Simulation summary

With r2SCAN meta-GGA, we obtain for the (100) facet of monoclinic Y₂O₃ [#12] (YO-terminated, with O beneath, from the bulk band edges) a surface ionization potential of 4.71 eV.

Calculations on the (110) facet of CdIn₂GeAs₄ [#121] (CdGeAs₂-terminated, with As beneath, from the bulk band edges) with r2SCAN+rVV10 yield a surface ionization potential of 5.14 eV.

Calculations on the (31̄2̄1) facet of LaNi₆Cr₇O₁₈ [#148] with r2SCAN meta-GGA yield a surface ionization potential of 4.06 eV.

Calculations on the (-113) surface of Ba2ZnB6O12 [P-1] (ending in O over O and O, from the bulk band edges) with HSE06 hybrid DFT yield a surface ionization potential of 7.54 eV.

Calculations on the (203̄) facet of SrP₃ [#12] (SrP₅-terminated, with SrP beneath, from the bulk band edges) with r2SCAN meta-GGA yield a surface ionization potential of 3.99 eV.

Calculations on the (10-14) surface of MgCdTeSe [R3m] (ending in Mg over Se, from the bulk band edges) with r2SCAN+rVV10 yield a surface ionization potential of 5.27 eV.

With r2SCAN meta-GGA, we obtain for the (010) surface of DyTaO4 [P2/c] (remark: 4f levels left out) a surface ionization potential of 7.88 eV.

With r2SCAN meta-GGA, we obtain for the (101) surface of In6S7 [P21/m] (ending in half a plane of In over S, from the bulk band edges) a surface ionization potential of 5.04 eV.

Calculations on the (112) facet of Si₂BAs [#122] (Si-terminated, with Si and BAs beneath, from the bulk band edges) with r2SCAN meta-GGA yield a surface ionization potential of 5.18 eV.

With r2SCAN meta-GGA, we obtain for the (0001) facet of Mg₃In₂Se₆ [#164] a surface ionization potential of 5.46 eV.

With HSE06 hybrid DFT, we obtain for the (110) facet of CdZnGe₂P₄ [#82] (P-terminated, with ZnGe beneath, from the bulk band edges) a surface ionization potential of 5.76 eV.

With r2SCAN meta-GGA, we obtain for the (112) facet of MgZnS₂ [#115] a surface ionization potential of 6.50 eV.